Simulation summary

According to HSE06, B3PAsSb in Cm (uniaxial strain ∥ [100]: +0.8%) has a computed smallest valence-to-conduction band gap at the same k-point of 1.677 eV.
At the r2SCAN+rVV10 level, Pbcn W2C(010) on I-42d CaGeN2(100) (remark: this method failed a lab check: work of separation) shows a work of separation of 3.67 J/m².
According to r2SCAN with spin–orbit coupling, holes in lithium ethanethiolate in P21/c has an absolute Seebeck coefficient S(T = 600 K) at doping level N = 1e+18 cm⁻³ of 785 μV/K, an absolute Seebeck coefficient S(T = 600 K) at doping level N = 1e+19 cm⁻³ of 587 μV/K, an absolute Seebeck coefficient S(T = 600 K) at doping level N = 1e+20 cm⁻³ of 388 μV/K and an absolute Seebeck coefficient S(T = 600 K) at doping level N = 1e+21 cm⁻³ of 185 μV/K.
At the HSE06 with r2SCAN's spin-orbit shift level, a bilayer with HfNCl on top of In2Se3-tet shows a computed E_g(In2Se3-tet) of 1.50 eV and a computed E_g(HfNCl) of 3.37 eV.
According to r²SCAN, YSc4Ni5 in P4/mmm has a Re ε_r at 633 nm wavelength of -1.8 and an imaginary permittivity ε″ at 633 nm of 7.7.
At the r²SCAN level, KHfCl3 in P63/mmc shows a unit-cell parameter a of 7.449 angstrom, a lattice parameter c of 5.362 angstrom, a density of 4.176 g/cm3, a mean nearest-neighbor separation of 2.770 angstrom and a mean Cl–neighbor distance (2 nearest neighbors) of 2.619 angstrom.
According to r2SCAN+rVV10 with HSE06 band edges, oxygen incorporated on the phosphorus sublattice in CdSbP in C2 (in the growth environment that most promotes this defect) has a formation energy E_f of the defect with charge +1 for a Fermi level at the top of the valence band of 1.50 eV, a formation energy E_f of the defect with charge 0 for a Fermi level at the top of the valence band of 2.20 eV and a formation energy E_f of the defect with charge -1 for a Fermi level at the top of the valence band of 2.95 eV.
According to r²SCAN, CuInHfS3 in Cmcm has a shortest Cu–S bond length of 2.27 angstrom, a shortest Hf–S bond length of 2.57 angstrom and a shortest In–S bond length of 3.08 angstrom.
At the LDA level, CrAsSiO in Pmmn (parallel spins) shows a computed bandgap energy of 0.00 eV.
According to r²SCAN, Ca3LaIn4 in R-3m has a plasma frequency of 4.23 eV, a root-mean-square Fermi velocity of 6.22 ×10⁵ m/s, a product of electrical resistivity ρ and carrier mean free path λ of 18.1 ×10⁻¹⁶ Ω m², a smallest principal plasma frequency of 4.14 eV, a max. plasma freq. of 4.41 eV and a resistivity × MFP along the best axis of 17.0 ×10⁻¹⁶ Ω m².
At the optB86b-vdW level, Sr2Ru4Si3Ge in Amm2 (at a pressure of 10 GPa) shows a DOS within ~0.2 eV of E_F of 0.365 states/eV per atom.
According to r²SCAN, MnFe4 in I4/m has an interband imaginary permittivity ε″ at 0.5 eV of 42, an interband imaginary permittivity ε″ at 0.75 eV of 29, an interband imaginary permittivity ε″ at 1 eV of 28, an interband imaginary permittivity ε″ at 1.25 eV of 20, an interband imaginary permittivity ε″ at 1.5 eV of 16 and an interband imaginary permittivity ε″ at 2 eV of 15.
According to r²SCAN, Ta2Pd3Se8 in Pbam has a stiffness matrix element C44 of 8.4 GPa, a stiffness matrix element C55 of 12.4 GPa and a stiffness matrix element C66 of 26.4 GPa.
According to r2SCAN+rVV10 shifted to the HSE06 gap, UO2I in Cmcm has a long-wavelength refractive index of 2.38, an ε_∞ of 5.65, an index of refraction at 589 nm of 2.72, a long-wavelength refractive-index anisotropy of 0.335, a 589 nm birefringence of 0.728 and a photon energy at which the direct absorption coefficient reaches 1 μm⁻¹ of 2.27 eV.
According to r2SCAN with spin–orbit coupling, Mn3RhP2 in Pmc21 has a spin contribution to the magnetization of 0.63 T.
According to r2SCAN+rVV10, MgGa2Se2S2 in R-3m has a max. phonon frequency of 461 cm-1, an average phonon wavenumber of 201 cm-1, a Debye temperature Θ_D based on the mean phonon frequency ⟨ω⟩ of 387 K, a maximum phonon gap of 58 cm-1, a zero-point energy (ZPE) of 37.5 meV per atom and a mass-specific isochoric heat capacity at 298 K of 0.412 J/g·K.
At the r²SCAN level, a neutral missing strontium atom in SrY2Si3O10 in P21/m (Sr-rich chemical potentials) shows an energy of formation with atoms fixed at their unrelaxed positions of 11.81 eV and a ΔM_tot of 2 μ_B.
At the r²SCAN level, CeCoP in I41md shows a shortest Co–P bond length of 2.25 angstrom and a shortest Ce–Co bond length of 2.94 angstrom.
According to BEEF-vdW, Sr3InO in Pm-3m (using the Ba3InO cell parameters) has a DOS within ~0.2 eV of E_F of 0.811 states/eV per atom.
According to r2SCAN with spin–orbit coupling, holes in CaTe2 in I4/mcm (remark: The undoped crystal's own electrons and holes change the coefficient by 10 μV/K or more up to 10¹⁸ per cm³ at 300 K, up to 10¹⁹ at 600 K and up to 10²⁰ at 900 K, and the second set's often at heavier doping and lower temperature too. Those values, of which some even have their sign reversed, hang on the gap, and on giving electrons and holes the same relaxation time. r2SCAN usually makes a gap too narrow. HSE06 gives these bands a gap of 0.58 eV) has a maximum power factor divided by relaxation time at 300 K of 3.3 ×10¹⁰ W/(m K² s), a maximum power factor divided by relaxation time at 600 K of 8.9 ×10¹⁰ W/(m K² s) and a maximum power factor divided by relaxation time at 900 K of 16 ×10¹⁰ W/(m K² s).
At the r2SCAN with spin–orbit coupling level, Bi4GeTe6S in P-3m1 (remark: The undoped crystal's own electrons and holes change the coefficient by 10 μV/K or more up to 10¹⁹ per cm³ at 300 K, up to 10²⁰ at 600 K and up to 10²⁰ at 900 K, and the second set's often at heavier doping and lower temperature too. Those values, of which some even have their sign reversed, hang on the gap, and on giving electrons and holes the same relaxation time. r2SCAN can close a real gap. HSE06 gives these bands a gap of 0.06 eV) shows an intrinsic σ/τ along the a axis at 300 K of 0.73 ×10¹⁸ per Ω m s, an intrinsic σ/τ along the a axis at 600 K of 2.5 ×10¹⁸ per Ω m s and an intrinsic σ/τ along the a axis at 900 K of 4.8 ×10¹⁸ per Ω m s.
According to r2SCAN+rVV10, Rb4Ag2SbP in Amm2 has a shortest Ag–P bond length of 2.44 angstrom, a shortest Ag–Sb bond length of 2.69 angstrom, a distance between nearest rubidium atoms of 3.47 angstrom and a shortest Rb–P bond length of 3.57 angstrom.
At the r2SCAN+U+rVV10 level, VO2Te in C2/m shows an electronic density of states N(E_F) with SO coupling of 0.31 per eV per atom.
According to r²SCAN, cubic hafnium(IV) nitride in I-43d has an α_e of 0.642, an electron polaron binding energy of 49 meV, an electron-polaron mass m_pol of 0.45 mₑ, a hole Fröhlich coupling constant of 0.881, a hole polaron binding energy of 67 meV and a polaron mass for holes of 1.0 mₑ.
At the r²SCAN level, Zr3Ni3Sb4 in I-43d (remark: without LO-TO splitting) shows a maximum zone-center phonon frequency (no LO-TO splitting) of 273 cm-1.
According to r²SCAN, GaN(0001) covered by Pd2As has an interfacial energy of 0.91 J/m².
According to r²SCAN, MgAgAu2Al2 in P-3m1 (remark: metallic, and in good metals electrons carry most of the heat) has an electronic heat conductivity λ_e at 300 K by the Wiedemann–Franz–Lorenz law of 84 W m⁻¹ K⁻¹, a bulk modulus divided by modulus of rigidity of 2.81, a compressional wave velocity of 4.02 km s⁻¹, a transverse acoustic velocity of 1.98 km s⁻¹, an average elastic wave velocity v_m of 2.22 km s⁻¹, a Debye temperature θ_D of 258 K and a lower limit of lattice thermal conductivity of 0.68 W m⁻¹ K⁻¹.
According to HSE06+D3, KZnInAs2 in Pnma has a volume of 24.1 Å³/atom.
At the r2SCAN+U level, strontium molybdate(IV) in P21/m shows a bulk elastic modulus of 177 GPa.
At the r²SCAN level, MnPdTiSe4 in Cm (remark: metallic, and in good metals electrons carry most of the heat) shows a bulk modulus divided by modulus of rigidity of 2.53, a compressional wave velocity of 3.88 km s⁻¹, a transverse acoustic velocity of 1.97 km s⁻¹, an average elastic wave velocity v_m of 2.21 km s⁻¹, a Debye temperature θ_D of 242 K and a lower limit of lattice thermal conductivity of 0.59 W m⁻¹ K⁻¹.
According to r2SCAN+U, Cd2MnSbO6 in C2/m has a n(Cd 4d) per atom summed over filled states of 9.9, a DOS-weighted average of E − E_VBM over occupied Cd 4d states of -6.69 eV, a n(Mn 3d) per atom summed over filled states of 4.9, a DOS-weighted average of E − E_VBM over occupied Mn 3d states of -3.36 eV, a n(Sb 5s) per atom summed over filled states of 0.7 and a DOS-weighted average of E − E_VBM over occupied Sb 5s states of -8.34 eV.
According to r2SCAN+SOC, gold incorporated on the zinc sublattice in Rh2NiZn4 in I4/mmm (on 1 of 16 sublattice sites) has a DOS within ~0.4 eV of E_F of 0.308 states/eV per atom.